DFT results

Formula & Symmetry & Method & Result \\
\hline
MgNiFe4O8 & C2/m, #12 & r²SCAN+U & volume of the conventional unit cell 292.9 Å³; number of formula units Z 2 \\
Li3NpCl8 & R-3m, #166 & r²SCAN+rVV10 & volume of the conventional unit cell (hexagonal axes) 838.4 Å³; number of atoms in the cell 36 \\
Na3CrNp2N6 & C2/m, #12 & DFT-r2SCAN & volume of the conventional unit cell 314.2 Å³; number of formula units Z 2; volume per atom 13.09 Å³ \\
GdNiSb & P63/mmc & DFT-r2SCAN & volume of the conventional unit cell 258.5 Å³; number of formula units Z 4 \\
RbK2H2F & I4/mmm, #139 & DFT-HSE06 & volume of the conventional unit cell (Z = 2) 273.9 Å³; volume per atom 22.82 Å³ \\
Cu2AsO4 & Pnma & r²SCAN+U & volume of the conventional unit cell (28 atoms) 307.2 Å³; volume per atom 10.97 Å³ \\
Cu2FeGeSe4 & I-42m & DFT-PBEsol & volume of the conventional unit cell (Z = 2) 335.7 Å³; volume per atom 20.98 Å³ \\
Sc2Mg2Cu & I4/mmm, #139 & DFT-r2SCAN & volume of the conventional unit cell 207.0 Å³; number of formula units Z 2 \\
V7Mo2 & C2/m, #12 & optB88-vdW & volume of the conventional unit cell 250.9 Å³; number of formula units Z 2; volume per atom 13.94 Å³ \\
IrRu & P-3m1 & r²SCAN+SOC & volume of the conventional unit cell 111.1 Å³; number of atoms in the cell 8 \\
HfTiNi2Sn2 & Pm, #6 & DFT-r2SCAN & volume of the conventional unit cell (24 atoms) 431.0 Å³; volume per atom 17.96 Å³ \\
Na3As-type sodium antimonide & - & r²SCANh & volume of the conventional unit cell 233.0 Å³; number of atoms in the cell 8 \\
Ga3Al2P3As2 & R3m, #160 & AM05 & volume of the conventional unit cell (hexagonal axes) 648.2 Å³; number of formula units Z 3 \\
CaMg2Bi2 & P-3m1, #164 & vdW-DF2 & volume of the conventional unit cell (Z = 1) 162.2 Å³ \\
LaPd6ThSe4S4 & P2/m & DFT-r2SCAN & volume of the conventional unit cell 328.6 Å³; number of formula units Z 1; volume per atom 20.54 Å³ \\
Ba3Sn2Ge2 & Immm & DFT-PBEsol & volume of the conventional unit cell 464.6 Å³; number of formula units Z 2; volume per atom 33.19 Å³ \\
CrNi2Al & P4/mmm & DFT-r2SCAN & volume of the conventional unit cell 48.34 Å³; number of formula units Z 1 \\
GeSnC & P2/c & DFT-PBEsol & volume of the conventional unit cell (12 atoms) 231.8 Å³ \\
BaMg2Al2 & I4/mmm, #139 & DFT-r2SCAN & volume of the conventional unit cell (Z = 2) 275.4 Å³ \\
antimony sulfide & Ama2, #40 & r²SCAN+rVV10 & volume of the conventional unit cell 551.8 Å³; number of formula units Z 4 \\
CaCo2SnO6 & R32, #155 & DFT-PBEsol & volume of the conventional unit cell (hexagonal axes, 30 atoms) 293.9 Å³ \\
VF2 & P42/mnm & DFT-PBE & volume of the conventional unit cell 76.32 Å³; number of atoms in the cell 6 \\
Rb2LiNbO4 & Cmc21, #36 & DFT-r2SCAN & volume of the conventional unit cell (Z = 4) 592.3 Å³; volume per atom 18.51 Å³ \\
NiP4 & P21/c, #14 & DFT-r2SCAN & volume of the conventional unit cell 150.8 Å³; number of formula units Z 2 \\